Calculated properties

Formula  Symmetry  Case  Theory  Remark  Result
TaGa  Cmcm  -  HSE  -  lowest optical phonon at the zone centre (negative if imaginary) 74.62 cm⁻¹
NaPbIrH6  P3m1  -  GGA-PBEsol  -  lowest optical phonon at the zone centre (negative if imaginary) 62.32 cm⁻¹; mean electronic relative permittivity 6.447; long-wavelength refractive index (mean over directions) 2.539; birefringence (extraordinary less ordinary index) -0.311
BaPt2Zn2  I4/mmm  -  SevenNet-0 (machine-learned potential)  -  lowest optical phonon at the zone centre (negative if imaginary) 51.54 cm⁻¹
Sc2Se3  Immm  -  GGA-PBEsol  -  lowest optical phonon at the zone centre (negative if imaginary) 70.15 cm⁻¹
LaNbSi3  P63/mmc  -  PET-OMAD-S (machine-learned potential)  -  lowest optical phonon at the zone centre (negative if imaginary) 82.34 cm⁻¹
ScRh2PtB  P4/mmm  -  GGA-PBEsol  -  lowest optical phonon at the zone centre (negative if imaginary) 88.66 cm⁻¹
W5Ag  Cmmm  +1% biaxial strain in the (001) plane  r²SCAN  -  lowest optical phonon at the zone centre (negative if imaginary) -32.98 cm⁻¹
MnFeInGa  Pmmm  -3% isotropic strain within the (010) plane  HSE  -  lowest optical phonon at the zone centre (negative if imaginary) 93.85 cm⁻¹
orthorhombic SiS2  Ibam  -  rev-vdW-DF2  doubtful: it relaxed to a cell whose proportions differ from the given one's by over 8%  lowest optical phonon at the zone centre (negative if imaginary) 84.82 cm⁻¹
NaLa2InTe4  P2/m  -  HSE  -  lowest optical phonon at the zone centre (negative if imaginary) 39.32 cm⁻¹
Zn3SiGe2P6  C2  -  PET-OMat-S (machine-learned potential)  -  lowest optical phonon at the zone centre (negative if imaginary) 100.2 cm⁻¹
ordered Ga0.5Al0.5Sb  Pmn21  -  LDA  -  lowest optical phonon at the zone centre (negative if imaginary) 40.66 cm⁻¹
NbGeAs  I4mm  -  PET-OMat-S (machine-learned potential)  -  lowest optical phonon at the zone centre (negative if imaginary) 152.8 cm⁻¹
Mg3HgS4  P-43m  +3% biaxial strain in the (110) plane, other dimensions held  r²SCAN  -  lowest optical phonon at the zone centre (negative if imaginary) 57.95 cm⁻¹; mean electronic relative permittivity 4.645; long-wavelength refractive index (mean over directions) 2.155
Sc4AsSbBi2  P2/m  -  PET-MAD-S 1.6 (machine-learned potential)  -  lowest optical phonon at the zone centre (negative if imaginary) 56.68 cm⁻¹
ScB3N4  P-4m2  at the lattice parameters of AlB3N4  GFN1-xTB (tight binding)  -  lowest optical phonon at the zone centre (negative if imaginary) 173.0 cm⁻¹